Crystal  Space group  Functional  Remark  Result
Ba₂NpS₆Sc  P2₁/c, #14  r2SCAN+rVV10  -  volume of the unit cell 512.4 Å³; number of formula units Z 2; volume per atom 25.62 Å³
CaCN2  R-3m  r2SCAN+rVV10  -  unit cell volume (hexagonal axes, 12 atoms) 171.2 Å³
BHf₂  R3m, #160  HSE06  -  unit cell volume (hexagonal axes, 18 atoms) 295.4 Å³
rock-salt PbSe  Fm-3m  LDA  -  unit cell volume (Z = 4) 216.3 Å³
NbSe₄Ti  C2/m, #12  SevenNet-0 (machine-learned potential)  -  unit-cell volume (Z = 4) 636.3 Å³; volume per atom 26.51 Å³
C₇H₉NO₂S  P1, #1  r2SCAN+D3(BJ)  doubtful: the cell isn't fully relaxed  unit cell volume 377.4 Å³; number of atoms in the cell 40
Au₆Cu₂Pd₃  P1̄, #2  r²SCAN  -  unit-cell volume (11 atoms) 173.5 Å³
Br₄Co₃CrTe₄  P1, #1  rVV10  -  conventional cell volume 293.9 Å³; number of atoms in the cell 12; volume per atom 24.49 Å³
Ta3Bi5  P4/mmm  r2SCAN+rVV10  -  unit-cell volume (Z = 2) 427.7 Å³
Gd₂NiPt₂Sn₃Y  Amm2, #38  r²SCAN  -  unit-cell volume 382.1 Å³; number of atoms in the cell 18
B2 CuSc  Pm3̄m, #221  PBEsol  -  volume of the unit cell 33.15 Å³; number of atoms in the cell 2; volume per atom 16.58 Å³
Mg₄Mn₃S₆Se  R3m, #160  HSE06  -  unit cell volume (hexagonal axes, Z = 3) 973.8 Å³
Nb₇Ta  I4/mmm, #139  r²SCAN  -  volume of the conventional unit cell 288.4 Å³; number of formula units Z 2
Ti₂W₅  R3̄m, #166  r²SCAN  -  unit cell volume (hexagonal axes, Z = 3) 332.8 Å³
In6GaAlN8  P3m1  PET-OMat-S (machine-learned potential)  -  cell volume V (16 atoms) 235.4 Å³
AgAuBr₂Cl₂  P2₁/c, #14  rev-vdW-DF2  -  cell volume V (Z = 2) 310.3 Å³